With DFT (r2SCAN), we obtain for Ti4CuGe3 (space group I4/mcm) an absolute value of eQV_zz/h at the copper nucleus of 11.0 MHz and a highest Cu NQR frequency of 5.51 MHz.